[r2SCAN+rVV10] C16H12CoN8 (P-1): cell volume = 387.0 Å³, number of atoms in the cell = 37, volume per atom = 10.46 Å³
[r2SCAN+rVV10] PbMg3SeTe3 (Pmm2, no. 25): volume of the unit cell (8 atoms) = 276.6 Å³
[PBEsol] CaLaZn (Cm, no. 8) (remark: doubtful: it relaxed to a cell whose proportions differ from the given one's by over 8%): volume of the conventional unit cell = 173.7 Å³, number of atoms in the cell = 6
[r2SCAN] CdZnO2 (P3m1): volume of the conventional unit cell = 51.36 Å³, number of formula units Z = 1
[rev-vdW-DF2] SnMgS2 (P-6m2, no. 187): volume of the conventional unit cell = 238.8 Å³, number of formula units Z = 2, volume per atom = 29.84 Å³
[PET-OMAD-S (machine-learned potential)] LuIn3 (Pm-3m, no. 221): cell volume = 92.90 Å³, number of atoms in the cell = 4
[PBEsol] cubic LuH2: cell volume = 122.2 Å³, number of atoms in the cell = 12
[PBEsol] half-Heusler TiNiSi: volume of the conventional unit cell = 167.9 Å³, number of atoms in the cell = 12
[r2SCAN] MnFeBe4 (F-43m, no. 216): unit cell volume = 209.3 Å³, number of formula units Z = 4, volume per atom = 8.720 Å³
[r2SCAN+U] K2BaNpO5 (Immm): volume of the conventional unit cell (Z = 2) = 327.8 Å³
[r2SCAN] CaLaMg4As4 (C2/m, no. 12): unit-cell volume = 474.2 Å³, number of atoms in the cell = 20, volume per atom = 23.71 Å³
[EAM (force field)] CoNiAl5 (Cm, no. 8): cell volume (14 atoms) = 210.7 Å³
[PBEsol] V4NbN5 (R-3m, no. 166): volume of the conventional unit cell (hexagonal axes, 30 atoms) = 266.4 Å³
[r2SCAN] pyrochlore Pt2In2O7: unit cell volume = 997.9 Å³, number of atoms in the cell = 88
[r2SCAN] In3Ga2P4Sb (R3m, no. 160): conventional cell volume (hexagonal axes) = 756.3 Å³, number of formula units Z = 3, volume per atom = 25.21 Å³
[r2SCAN] ScInCS (P2/m, no. 10): cell volume = 128.9 Å³, number of atoms in the cell = 8
[PBEsol] ZrTa5C6 (P-3m1, no. 164): unit cell volume = 134.7 Å³, number of atoms in the cell = 12
[r2SCAN] 1T-Sc2CCl2: volume of the conventional unit cell = 93.70 Å³, number of atoms in the cell = 5, volume per atom = 18.74 Å³
[HSE06] MoNi4 (R-3m, no. 166) (remark: doubtful: the cell isn't fully relaxed): unit-cell volume (hexagonal axes) = 183.1 Å³, number of atoms in the cell = 15
[r2SCAN] HfCoNiSi2 (Cmme, no. 67): volume of the unit cell (20 atoms) = 263.2 Å³
[r2SCAN+U] Sr2LaCoO5 (Fmmm, no. 69): unit cell volume (Z = 8) = 1056 Å³, volume per atom = 14.67 Å³
[PBEsol+D3(BJ)] Hg2PBr (P3m1, no. 156): cell volume V = 97.96 Å³, number of atoms in the cell = 4
[HSE06] BaAuAs (P63/mmc): cell volume V = 165.1 Å³, number of atoms in the cell = 6, volume per atom = 27.52 Å³
[PBEsol] LaRhBC (P4/nmm, no. 129): conventional cell volume = 115.5 Å³, number of formula units Z = 2, volume per atom = 14.44 Å³